{"formula": "VCo", "sg": "Pm-3m", "xc": "r²SCAN", "unit cell volume (2 atoms) [Å³]": 24.10}